Calculated properties

Task: estimate the r2SCAN result for HgSc₂S₄ [Fd3̄m, No. 227].
Answer: ΔH_f -1.6 eV atom⁻¹

Q: What does r2SCAN give for La₃Au₃Sb₄ [I4̄3d, No. 220] (remark: signs depend on the cell's orientation)?
A: The NLO coefficient d14 is 28.3 pm/V.

Task: estimate the r2SCAN result for Sn₃GeC₂ [I4̄m2, No. 119].
Answer: length of lattice vector a 3.817 Å, c 16.26 Å, density 6.347 g/cc, nearest-neighbor distance averaged over all atoms 2.298 Å, mean interatomic distance between germanium and its 2 nearest neighbouring atoms 2.540 Å and mean interatomic distance between tin and its 2 nearest neighbouring atoms 2.255 Å

Q: What does r2SCAN give for ZrPd₇ [Fm3̄m, No. 225]?
A: The unscreened plasma energy of the conduction electrons is 4.59 eV, the ħω of the lowest plasmon is 8.49 eV, the −ε_1/ε_2 at 633 nm is 0.14, the solar absorptance α_s (opaque) is 36 %, the light transmittance τ_v of a 10 nm layer is 21 % and the ⟨ε_2^inter⟩ (800–2500 nm) is 48.

Task: estimate the r²SCAN+U result for NaCoRuCl₆ [C2, No. 5].
Answer: upper limit of the phonon spectrum 328 cm^-1, highest zone-centre LO frequency 326 cm^-1, phonon band center 178 cm^-1, Debye temperature from the first moment of the phonon density of states 342 K, largest gap in the vibrational density of states (VDOS) 21 cm^-1 and phonon zero-point energy E_ZP 33.2 meV/atom

Q: What does r2SCAN give for YHfNi₂Si₂ [P6̄m2, No. 187]?
A: The elastic shear modulus is 84 GPa and the modulus of elasticity is 210 GPa.

Task: estimate the r²SCAN+rVV10 result for LiRh₄In₅ [Cmmm, No. 65].
Answer: bulk elastic modulus 141 GPa

Q: What does HISS give for a Rb dopant on a Fr site (RbFr) in FrLiMgTe₂ [I4̄m2, No. 119] (1/5 substitution)?
A: The theoretical largest energy gap near the Fermi level is 3.465 eV and the theoretical energy gap between occupied and unoccupied states is 3.465 eV.